First-principles data

## Tl2CdSnTe4 in I-42m, No. 121
r2SCAN results
cell volume (16 atoms): 543.8 Å³

## copper aluminum disulfide in Pmc2_1, No. 26
HSE06 results
cell volume: 149.4 Å³
number of formula units Z: 2

## B3 beryllium telluride
r²SCAN0 results
cell volume (Z = 4): 179.1 Å³

## L21 YAu2In
r2SCAN results
cell volume (Z = 4): 335.8 Å³

## hexagonal cadmium sulfide
Stillinger-Weber (force field) results
cell volume: 99.32 Å³
number of atoms in the cell: 4

## Ca2Ga2As2S in P-3m1, No. 164
r2SCAN results
cell volume (7 atoms): 160.7 Å³

## Pt3ZnO4 in Pm-3n, No. 223
SevenNet-0 (machine-learned potential) results
cell volume (16 atoms): 195.9 Å³

## CsCaScTe3 in Cmcm, No. 63
PBE results
cell volume: 1011 Å³
number of formula units Z: 4
volume per atom: 42.11 Å³

## MnScF6 in C2/c, No. 15
r²SCAN+U results
cell volume (64 atoms): 876.8 Å³

## TiW2Cu in P4/nmm, No. 129
r2SCAN results
cell volume (8 atoms): 119.0 Å³

## Sr5Ca7 in Pmm2, No. 25
r2SCAN results
cell volume: 582.5 Å³
number of atoms in the cell: 12

## tetragonal CHN
r²SCAN+D3(BJ) results
cell volume (6 atoms): 77.06 Å³

## Mg6Ti9N16 in R-3m, No. 166
r2SCAN results
cell volume (hexagonal axes, 93 atoms): 934.7 Å³

## Co2TiSi in Fm-3m
LAK results
cell volume (Z = 4): 194.1 Å³

## CuInGaO4 in Imma, No. 74
PBE results
cell volume (Z = 4): 336.5 Å³
volume per atom: 12.02 Å³

## UTaB4 in P6/mmm, No. 191
r2SCAN results
cell volume (Z = 1): 60.60 Å³
volume per atom: 10.10 Å³